[LAK] LaPdSi (P6_3/mmc): volume of the conventional unit cell = 140.5 Å³, number of formula units Z = 2, volume per atom = 23.41 Å³
[r2SCAN meta-GGA] TaTc2Sb (Fm-3m): volume of the conventional unit cell (16 atoms) = 258.2 Å³
[r2SCAN+rVV10] Cs3Mg2SnCl9 (P-3m1): conventional cell volume (Z = 1) = 421.1 Å³
[MACE-MPA-0 (machine-learned potential)] Y2Sc4Sn3O2 (I4/mmm): unit-cell volume (Z = 2) = 472.2 Å³
[DFT (PBEsol)] Li5PS4Cl2 (Amm2): cell volume (Z = 2) = 433.0 Å³, volume per atom = 18.04 Å³
[DFT (PBEsol)] Sn3S (Pmm2): conventional cell volume (Z = 1) = 104.4 Å³
[r2SCAN+rVV10] olivine-type Mg2GeS4: cell volume (Z = 4) = 567.6 Å³, volume per atom = 20.27 Å³
[r2SCAN meta-GGA] CeIr5Ge2 (Immm): volume of the unit cell (16 atoms) = 265.9 Å³
[DFT (PBEsol)] calcite-type InBO3 (R-3c): unit cell volume (hexagonal axes) = 315.5 Å³, number of formula units Z = 6
[r2SCAN+rVV10] HgIn4P4S (R3m): volume of the unit cell (hexagonal axes) = 765.3 Å³, number of formula units Z = 3, volume per atom = 25.51 Å³
[r2SCAN meta-GGA] Eu2B2O5 (P2_1/c): cell volume = 484.6 Å³, number of formula units Z = 4, volume per atom = 13.46 Å³
[DFT (PBEsol)] Na2PdZnO4 (P2/m): unit-cell volume (8 atoms) = 86.82 Å³, volume per atom = 10.85 Å³
[r2SCAN+rVV10] (NH4)4Rh(NO3)Cl6 (R32): cell volume (hexagonal axes) = 989.5 Å³, number of atoms in the cell = 93, volume per atom = 10.64 Å³
[PET-OMAD-S (machine-learned potential)] HfWSiPd (Pmmm): cell volume = 62.39 Å³, number of formula units Z = 1, volume per atom = 15.60 Å³
[GFN1-xTB (tight binding)] SiGe5 (P-4m2): unit cell volume = 287.1 Å³, number of formula units Z = 2, volume per atom = 23.93 Å³
[DFT-LDA] KNaCa2Cl2Br4 (Amm2): conventional cell volume = 539.7 Å³, number of formula units Z = 2